## Cr4AlB6 [Cmmm]
r2SCAN meta-GGA results
F_vib(50 K): 91 meV/atom
F_vib(100 K): 91 meV/atom
F_vib(200 K): 87 meV/atom
F_vib(298 K): 77 meV/atom
F_vib(600 K): 17 meV/atom
F_vib(1000 K): -116 meV/atom

## Ir2Sn [Pnma]
r2SCAN+SOC results
cell volume per atom: 16 Å³/atom

## Sr2O(CN2) [R-3m], T = 300 K
r2SCAN meta-GGA results
cutoff frequency for 50% of the phonon heat transport: 61 cm-1
cutoff frequency for 90% of the phonon heat transport: 158 cm-1

## amorphous Ge31Se57S12
r2SCAN+rVV10 results
remark: a learned potential made the glass; this method failed its lab check; its conductivities tend to be low
Allen-Feldman thermal conductivity at 300 K: 0.153 W/(m K)
thermal diffusivity α at 300 K: 0.121 mm²/s

## BaCuAgSn2 [I-4m2]
r2SCAN meta-GGA results
principal component of the electric field gradient at the barium site: 1.26 ×10²¹ V/m²
η of the EFG at Ba: 0.00
magnitude of e²qQ/h at the Ba site: 7.21 MHz
frequency of the uppermost Ba NQR line: 3.61 MHz
principal component of the electric field gradient at the copper site: -0.56 ×10²¹ V/m²
η of the EFG at Cu: 0.00

## ZnCuAl4O8 [F-43m], at 2 GPa
PBEsol+DMFT results
maximum PM-phase persistent d-shell moment: 0.946 Bohr magnetons
largest equal-time local magnetic moment of any d shell: 0.975 Bohr magnetons

## NiSbSe [Pmn21]
r2SCAN meta-GGA results
number of 4p electrons per selenium atom in filled states: 4.5
centroid of the occupied Se 4p PDOS (E_F = 0): -4.13 eV

## Nb4Mo2Sn3C3 [C2/c]
r2SCAN meta-GGA results
E_f: -0.3 eV/atom

## Ca9O2F14 [P-3]
r2SCAN meta-GGA results
electron DOS effective mass: 0.62 m_e
effective conduction band density of states (300 K): 1.2e+19 per cm³
gap to the next-higher conduction band: 0.95 eV
hole mass: 26 m_e
m*_DOS,h: 24 m_e
300 K effective density of valence-band states N_V: 3e+21 per cm³

## ZrSnS3 [P21/m]
r2SCAN+rVV10 results
Pugh's ratio B/G: 1.83
longitudinal elastic wave velocity (v_l): 3.70 km s⁻¹
shear wave velocity: 2.08 km s⁻¹
average sound velocity: 2.31 km s⁻¹
Debye temperature θ_D: 239 K
minimum lattice contribution to the thermal conductivity: 0.53 W/(m K)

## cubic silicon diarsenide, Vac_Si^{×} defect, Si-rich limit
r2SCAN meta-GGA results
remark: ends as As on Si's site beside a vacancy of As
formation energy before relaxation: 1.80 eV

## Ca2MgZn4In3 [P-4m2]
r2SCAN meta-GGA results
ħω_p: 5.37 eV
square root of the mean-square Fermi velocity: 7.91 ×10⁵ m/s
resistivity–mean free path product (ρλ): 14.0 ×10⁻¹⁶ Ω m²
lowest Drude plasma frequency: 4.86 eV
largest principal plasma frequency: 5.61 eV
best-axis ρλ: 12.5 ×10⁻¹⁶ Ω m²